{"formula": "Fd-3m Si(111) on P-6m2 InSe(0001), fit 2", "xc": "r2SCAN+rVV10", "shortest interatomic distance across the interface [angstrom]": 2.29}
{"formula": "ScZr₃Sn₂C₂", "sg": "P3m1", "xc": "r2SCAN", "SC transition temperature (mu star = 0.10) [K]": 0.32, "SC transition temperature (mu star = 0.16) [K]": 0.00}
{"formula": "Sr₅MgSe₄S₂", "sg": "C2/m", "xc": "HSE06", "theoretical Eg [eV]": 3.29}
{"formula": "Cd₅BeS₃Se₃", "sg": "P3m1", "xc": "SevenNet-l3i5 (machine-learned potential)", "formation energy from the elements [eV/atom]": -0.59}
{"formula": "PNO2F6", "sg": "Cmmm", "xc": "HSE06+BSE", "binding energy Eb of the lowest-energy direct exciton [eV]": 2.943, "first bright exciton energy EX [eV]": 3.790}
{"formula": "La3Ni4Si4", "sg": "Immm", "case": "(100) surface, ending in La3Ni4Si4 over La3Ni4Si4", "xc": "r2SCAN", "La surface-atom displacement along the outward normal, referenced to the slab center [angstrom]": -0.02}
{"formula": "CsGaSe₃", "sg": "P2₁/c", "case": "Cl dopant on a Se site (Cl_Se), crystallographic site 4e, x/a = 0.5, y/b = 0.67, z/c = 0.69", "xc": "r2SCAN+rVV10 with HSE06 band edges", "remark": "further charges may be stable", "ZPL position for electron capture by a center of charge +1 [eV]": 1.51, "classical energy barrier to non-radiative electron capture by the defect in charge state +1 [eV]": 0.03}
{"formula": "Er₅Pd₂In₄", "sg": "Pbam", "xc": "r2SCAN", "main component Vzz of the EFG tensor at Pd [×10²¹ V/m²]": 11.5, "EFG asymmetry parameter η at the Pd site": 0.41, "abs(CQ) for Pd [MHz]": 184, "highest-frequency Pd NQR line [MHz]": 53.4}
{"formula": "Sc3Ir3Ge2Si", "sg": "P31m", "case": "neutral Ir vacancy, 27-atom cell, from the pure elements", "xc": "rev-vdW-DF2", "remark": "doubtful: it includes the strain energy of another functional's geometry", "formation enthalpy [eV]": 2.61}
{"formula": "ZnAlCrS₄", "sg": "Imma", "xc": "r2SCAN", "root-mean-square displacement of Zn along one axis at 298 K [angstrom]": 0.088, "root-mean-square displacement of Al along one axis at 298 K [angstrom]": 0.083, "root-mean-square displacement of Cr along one axis at 298 K [angstrom]": 0.072, "root-mean-square displacement of S along one axis at 298 K [angstrom]": 0.076}
{"formula": "NbCuNi₆", "sg": "Cmmm", "case": "(001) in-plane biaxial strain of -3%", "xc": "r2SCAN", "softest optical mode frequency at q = 0 (negative if unstable) [cm^-1]": 107.4}
{"formula": "Pt₆Cu₅P", "sg": "C2/m", "xc": "r2SCAN", "density of states at the Fermi level [per eV per atom]": 0.36}